First-principles data

When AlB2-type YB2 (space group P6/mmm, #191) (+1.5% isotropic strain within the (10-10) plane) is calculated with DFT-r2SCAN (remark: doubtful; without LO-TO splitting), the highest optical phonon frequency at Γ is 618 cm-1.
We ran DFT-r2SCAN on CsLiCaS2 (space group I-4m2, #119) (remark: without LO-TO splitting) and found that its highest optical phonon frequency at Γ is 331 cm-1.